Simulation summary

According to PBEsol+DMFT, Co5NiPt3 (P31m) has a Sommerfeld coefficient of 208.89 mJ/(mol K²).